Task: estimate the HSE06 result for TlMnVS3 [Cmcm].
Answer: calculated minimum direct energy gap 1.40 eV and calculated E<sub>gap</sub> with SO coupling 1.39 eV